DFT results

| Compound | Method | Remark | Vibrational entropy at 300 K [k_B per atom] | Zero-point energy [meV per atom] |
|---|---|---|---|---|
| Hf₀.₅₁Al₀.₃₄Ti₀.₁₅O₁.₈₃ glass | r2SCAN+rVV10 | a learned potential made the glass | 2.10 | 76.1 |
| amorphous Zr63Ti37 | r2SCAN meta-GGA | a learned potential made the glass; some cells are partly ordered | 4.50 | 26.9 |
| Si₀.₅₁Ge₀.₂₅Sr₀.₂₄O₁.₇₆ glass | r2SCAN+rVV10 | a learned potential made the glass | 2.14 | 87.4 |
| amorphous Zn30Ga29In22Zr19 oxide | r2SCAN+rVV10 | a learned potential made the glass | 2.57 | 63.8 |
| Zr₀.₃₁Hf₀.₂₈Ta₀.₂₃Ti₀.₁₈O₂.₁₁₅ glass | r2SCAN+rVV10 | a learned potential made the glass | 2.31 | 70.5 |
| silicon aluminum magnesium calcium oxynitride glass (Al/(Si+Al+Mg+Ca) = 0.15, Mg/(Si+Al+Mg+Ca) = 0.13, Ca/(Si+Al+Mg+Ca) = 0.11, N/(N+O) = 0.45) | r2SCAN+rVV10 | a learned potential made the glass | 1.61 | 97.7 |
| Zr₀.₄₁Hf₀.₃₇La₀.₂₂O₁.₈₉ glass | r2SCAN+rVV10 | a learned potential made the glass | 2.53 | 64.1 |
| silicon aluminum zirconium oxynitride glass (Al/(Si+Al+Zr) = 0.39, Zr/(Si+Al+Zr) = 0.1, N/(N+O) = 0.39) | r2SCAN+rVV10 | a learned potential made the glass | 1.55 | 98.1 |
| Hf₀.₅₈Sr₀.₄₂O₁.₅₈ glass | r2SCAN+rVV10 | a learned potential made the glass | 2.80 | 59.5 |
| Al₀.₈₂La₀.₁₈O₁.₅ glass | r2SCAN+rVV10 | a learned potential made the glass | 1.88 | 83.9 |
| amorphous As24Ga14Sb14Se48 | r2SCAN+rVV10 | a learned potential made the glass | 4.91 | 26.0 |
| silicon lanthanum aluminum oxynitride glass (La/(Si+La+Al) = 0.21, Al/(Si+La+Al) = 0.1, N/(N+O) = 0.5) | r2SCAN+rVV10 | a learned potential made the glass | 1.76 | 95.9 |
| Fe₀.₆₅Cr₀.₀₉B₀.₂₆ glass | r2SCAN meta-GGA | a learned potential made the glass | 2.83 | 52.9 |
| Si₀.₆P₀.₃Al₀.₁O₂.₁ glass | r2SCAN+rVV10 | a learned potential made the glass | 1.76 | 105 |
| B-H-N-Si glass (23 at.% H, 15 at.% N and 10 at.% Si, balance B, 2.345 g/cc) | r2SCAN+rVV10 | a learned potential made the glass | 0.835 | 157 |
| Nb₀.₃₉Si₀.₃₇Ge₀.₂₄O₂.₁₉₅ glass | r2SCAN+rVV10 | a learned potential made the glass; the cells have voids | 2.14 | 85.2 |